Cu at the Mg position in orthorhombic magnesium sulfate (Cmcm, orthorhombic) was studied in r2SCAN with HSE06 band edges, where its number of unpaired electrons (q = +1) equals 2, its number of unpaired electrons (q = 0) equals 1 and its number of unpaired electrons (q = -1) equals 0.00.

An O vacancy in X1-lanthanum oxyorthosilicate (4e (0.11, 0.13, 0.95)) was studied in HSE06, where its (2+/+) level relative to the valence band maximum equals 3.70 eV, its (2+/+) level's depth below the conduction band minimum equals 2.53 eV, its (+/0) level relative to the valence band maximum equals 4.86 eV, its (+/0) level's depth below the conduction band minimum equals 1.38 eV, its (0/-) level relative to the valence band maximum equals 5.72 eV and its (0/-) level's depth below the conduction band minimum equals 0.52 eV.

Within r2SCAN+rVV10, tetragonal Sr4ZnGa (P4/mmm, tetragonal) is found to have a bare conduction-electron plasma energy Ep of 3.04 eV, a minimum unscreened plasma energy over polarizations of 2.07 eV, a lowest plasmon frequency of 9.38 eV, a plasmonic FOM (−Re ε/Im ε) at 633 nm of 1.0, a total solar absorptance of an opaque surface of 36 % and a daylight transmittance of a 10 nm film of 51 %.

Within r2SCAN+rVV10, rhombohedral MnZr6I12 (R-3, rhombohedral) is found to have an E above hull of 0.0 meV per atom, an E_coh per atom of 4.00 eV atom⁻¹, a density of 5.51 g/cm3 and a heat of formation with spin-orbit effects included of -0.998 eV atom⁻¹.

Within r2SCAN+rVV10, Cs2Pb2ICl5 (Amm2) is found to have an E above hull of 32 meV per atom, an E_coh per atom of 3.28 eV atom⁻¹, a density of 4.38 g/cm3 and a heat of formation with spin-orbit effects included of -1.640 eV atom⁻¹.

tetragonal Y2Pt4AlSi3 (P-4m2, tetragonal) was studied in r2SCAN, where its interband part of Im ε(ω) at a photon energy of 0.5 eV equals 64, its interband part of Im ε(ω) at a photon energy of 0.75 eV equals 31, its interband part of Im ε(ω) at a photon energy of 1 eV equals 23, its interband part of Im ε(ω) at a photon energy of 1.25 eV equals 22, its interband part of Im ε(ω) at a photon energy of 1.5 eV equals 16 and its interband part of Im ε(ω) at a photon energy of 2 eV equals 10.

monoclinic KUSiO5(OH) (P21, monoclinic) was studied in r2SCAN, where its E above hull equals 0.0 meV per atom, its E_coh per atom equals 5.80 eV atom⁻¹, its density equals 4.48 g/cm3 and its heat of formation with spin-orbit effects included equals -2.776 eV atom⁻¹.

Within r2SCAN, bcc iron (Im-3m, cubic) is found to have a Fe–Fe nearest-neighbor distance of 2.48 Å.

tetragonal Fe3Pd (P4/mmm, tetragonal) was studied in r2SCAN+SOC, where its magnetization due to electron spin equals 2.07 T.

tetragonal Sr2Ag3InGa4 (P-4m2, tetragonal) was studied in r2SCAN, where its number of 4s electrons per gallium atom in filled states equals 1.4, its occupied Ga 4s band center relative to the Fermi level equals -6.12 eV, its number of 4p electrons per gallium atom in filled states equals 2.5 and its occupied Ga 4p band center relative to the Fermi level equals -2.41 eV.

Ce2SbON (I-4m2) was studied in r2SCAN, where its 11 component of the elastic stiffness tensor in Voigt notation equals 168 GPa, its 12 component of the elastic stiffness tensor in Voigt notation equals 63.0 GPa, its 13 component of the elastic stiffness tensor in Voigt notation equals 47.3 GPa, its 33 component of the elastic stiffness tensor in Voigt notation equals 108 GPa, its 44 component of the elastic stiffness tensor in Voigt notation equals 20.1 GPa and its 66 component of the elastic stiffness tensor in Voigt notation equals 73.7 GPa.

tetragonal scandium monotelluride (P4/nmm, tetragonal) was studied in PET-OMAD-S (machine-learned potential), where its total energy with respect to the NiAs structure type equals 31.95 meV per atom.

Li6SeBr2Cl2 (C2/m) was studied in r2SCAN shifted to the HSE06 gap, where its refractive index n (λ → ∞) equals 1.68, its optical dielectric constant equals 2.82, its refractive index at 589 nm equals 1.71, its birefringence in the long-wavelength limit equals 0.012, its birefringence at 589 nm equals 0.016 and its Abbe number equals 32.

Within r2SCAN+U+rVV10, trigonal TlSrMnCl6 (P-3, trigonal) is found to have a Weiss temperature of -48 K.

Within r2SCAN+rVV10, RuP2(101) [Pnnm] covered by Cu2GeTe3(010) [Imm2] is found to have a smallest cross-interface atomic separation of 2.25 Å and an interface dipole of -0.40 eV.

K2Ca(SO4)2 (R-3m) was studied in r2SCAN, where its E above hull equals 4 meV per atom, its E_coh per atom equals 4.70 eV atom⁻¹ and its density equals 3.01 g/cm3.

Experiment gives MnB2 (P6/mmm) a formation enthalpy of -94.1 kJ/mol (hexagonal, 298.15 K). AlB2-type manganese diboride was studied in r2SCAN, where its formation energy per atom equals -0.3 eV atom⁻¹.

Within r2SCAN, tetragonal Y3Ir2In (P4/mmm, tetragonal) is found to have an average QTAIM charge of Y of 1.63 e, an average QTAIM charge of Ir of -1.89 e and an average QTAIM charge of In of -1.10 e.

CaVNiP2 (I-4m2) was studied in r2SCAN, where its zz component of the P electric-field-gradient tensor in its principal axis system equals -4.00 ×10²¹ V/m² and its P quadrupolar asymmetry parameter ηQ equals 0.28.

Sn at the Te position in beta-tellurium dioxide (Pbca, orthorhombic) (optimal growth conditions for forming the defect) was studied in r2SCAN+rVV10 with HSE06 band edges (remark: further charges may be stable), where its E_f(q = 0, EF = E_VBM) equals 2.01 eV, its E_f(q = -1, EF = E_VBM) equals 4.32 eV and its E_f(q = -2, EF = E_VBM) equals 6.62 eV.

Within r2SCAN, monoclinic LiLa2OsO6 (P21/c, monoclinic) (at a temperature of 300 K) is found to have an upper cut-off frequency enclosing 50% of the integrated spectral thermal conductivity κ(ω) for 100 nm grains of 56 cm^-1 and an upper cut-off frequency enclosing 90% of the integrated spectral thermal conductivity κ(ω) for 100 nm grains of 157 cm^-1.

Within HSE06, monoclinic Tl2PbGeCl6 (C2/m, monoclinic) is found to have a calculated band gap of 2.6 eV.

Within HSE06+SOC, holes in BaAl(BO3)F2 (P-62c) (remark: The holes are so heavy that they may hop rather than move in bands, which the calculation assumes) is found to have a maximum PF/τ at 300 K of 22 ×10¹⁰ W/(m K² s), a maximum PF/τ at 600 K of 24 ×10¹⁰ W/(m K² s) and a maximum PF/τ at 900 K of 23 ×10¹⁰ W/(m K² s).

Within PBEsol, trigonal YSc2Te3 (P-3m1, trigonal) is found to have a density of electronic states g(E) within roughly 0.2 eV on either side of the Fermi level of 0.665 states/eV per atom.

Within r2SCAN+SOC, valence-band holes in monoclinic Sr3W2O9 (C2/c, monoclinic) is found to have a Seebeck coefficient S at T = 900 K and doping concentration 1e+18 cm⁻³ of 822 μV K⁻¹, a Seebeck coefficient S at T = 900 K and doping concentration 1e+19 cm⁻³ of 624 μV K⁻¹, a Seebeck coefficient S at T = 900 K and doping concentration 1e+20 cm⁻³ of 426 μV K⁻¹ and a Seebeck coefficient S at T = 900 K and doping concentration 1e+21 cm⁻³ of 228 μV K⁻¹.

The (0 0 1) surface of tetragonal AgAl3As2Te2 (P-4m2, tetragonal) was studied in r2SCAN+rVV10 (remark: may be polar), where its surface energy σ equals 1.0 J/m^2.

Within r2SCAN, the (0 1 0) surface of orthorhombic Hf3BN2 (Cmcm, orthorhombic) is found to have a surface energy σ of 1.4 J/m^2.

Within r2SCAN+rVV10, Fm-3m K2SnCl6(110) on F-43m LiZnP(110) is found to have an interface separation energy of 0.55 J/m^2, a smallest cross-interface atomic separation of 2.19 Å and an interface dipole of 0.24 eV.

cubic alane (Fd-3m, cubic) was studied in r2SCAN, where its 1D u_rms(Al) at 0 K equals 0.054 Å and its 1D u_rms(H) at 0 K equals 0.137 Å.

Within r2SCAN, trigonal Ag3Zn2Ga4 (P3m1, trigonal) is found to have an interband part of Im ε(ω) at a photon energy of 0.5 eV of 145, an interband part of Im ε(ω) at a photon energy of 0.75 eV of 93, an interband part of Im ε(ω) at a photon energy of 1 eV of 65, an interband part of Im ε(ω) at a photon energy of 1.25 eV of 52, an interband part of Im ε(ω) at a photon energy of 1.5 eV of 39 and an interband part of Im ε(ω) at a photon energy of 2 eV of 26.

Within HSE06 with spin-orbit coupling where it matters, averaged at 300 K, over all directions, pyrite-type RuS2 (Pa-3) is found to have a HSE06 mean hole effective mass mh* of 2.337 m_e.

tetragonal ReGaGe (I4mm, tetragonal) was studied in r2SCAN, where its average Bader volume of Re equals 17.6 Å3, its average Bader volume of Ga equals 11.8 Å3 and its average Bader volume of Ge equals 13.8 Å3.